With DFT-r2SCAN, we obtain for La2Au2Ga (space group P4/mbm) a permittivity at 633 nm (ε1) of -7.1 and a permittivity at 633 nm (ε2) of 17. Calculations on Sr3In2Sn2 (space group C2/m) with DFT-r2SCAN yield a permittivity at 633 nm (ε1) of 7.6 and a permittivity at 633 nm (ε2) of 15. With DFT-r2SCAN, we obtain for Ta2VMo6 (space group #12) a permittivity at 633 nm (ε1) of -2.6 and a permittivity at 633 nm (ε2) of 29. Calculations on TaPd6Sn (space group #123) with DFT-r2SCAN yield a permittivity at 633 nm (ε1) of 2.0 and a permittivity at 633 nm (ε2) of 32. With DFT-r2SCAN, we obtain for YRh5SnP2 (space group #123) a permittivity at 633 nm (ε1) of -6.5 and a permittivity at 633 nm (ε2) of 32. With DFT-r2SCAN, we obtain for BaMg3Ag (space group #194) a permittivity at 633 nm (ε1) of -7.1 and a permittivity at 633 nm (ε2) of 13. With DFT-r2SCAN, we obtain for Y2Rh4AlGe3 (space group #115) a permittivity at 633 nm (ε1) of -1.1 and a permittivity at 633 nm (ε2) of 14. Calculations on Ag4SbSe4 (space group #12) with r²SCAN+rVV10 yield a permittivity at 633 nm (ε1) of 12 and a permittivity at 633 nm (ε2) of 9.3. With DFT-r2SCAN, we obtain for Zr8CuAl2 (space group #123) a permittivity at 633 nm (ε1) of -2.2 and a permittivity at 633 nm (ε2) of 24. Calculations on Zr3Ti2Sn3 (space group #193) with DFT-r2SCAN yield a permittivity at 633 nm (ε1) of 1.1 and a permittivity at 633 nm (ε2) of 25. With r²SCAN+rVV10, we obtain for K2Zn2BiAs (space group #187) a permittivity at 633 nm (ε1) of 11 and a permittivity at 633 nm (ε2) of 3.3. Calculations on Ca2Pt5Ag5 (space group Pmmm) with DFT-r2SCAN yield a permittivity at 633 nm (ε1) of -5.7 and a permittivity at 633 nm (ε2) of 21.